Simulation summary

Within r²SCAN+SOC, holes in AgCuAl2Se4 [I-42m, #121] (remark: The undoped crystal's own electrons and holes change the coefficient by 10 μV/K or more up to 10¹⁸ per cm³ at 900 K, and the second set's often at heavier doping and lower temperature too. Those values hang on the gap, and on giving electrons and holes the same relaxation time. r2SCAN usually makes a gap too narrow. HSE06 gives these bands a gap of 1.68 eV) is found to have a S (300 K, doping 1e+18 cm⁻³) of 551 μV/K, a S (300 K, doping 1e+19 cm⁻³) of 358 μV/K, a S (300 K, doping 1e+20 cm⁻³) of 187 μV/K and a S (300 K, doping 1e+21 cm⁻³) of 73 μV/K. Y4Ga4O11 [P1, #1] was studied in r²SCAN+rVV10, where its density ρ equals 6.14 g cm⁻³, its signed distance to the hull of all other phases (positive above) equals 132 meV/atom and its atomisation energy per atom equals 6.13 eV atom⁻¹. Within HSE06 hybrid DFT, C in an interstitial position (C_i) in a-O0.7143Ta0.2857 (remark: this method missed its lab check; a learned potential made the glass) is found to have a 1σ site-to-site variation in the vertical trap level above EV, charge state change +3 to +4 of 1.51 eV, a 1σ site-to-site variation in the vertical trap level above EV, charge state change +1 to +2 of 0.42 eV, a 1σ site-to-site variation in the vertical trap level above EV, charge state change 0 to +1 of 0.67 eV, a 1σ site-to-site variation in the vertical trap level above EV, charge state change -1 to 0 of 0.55 eV, a 1σ site-to-site variation in the vertical trap level above EV, charge state change -1 to -2 of 0.25 eV and a 1σ site-to-site variation in the vertical trap level above EV, charge state change -2 to -1 of 0.47 eV. Mg4SSe3 [Pm-3m, #221] was studied in rMGGAC, where its theoretical band gap equals 3.05 eV.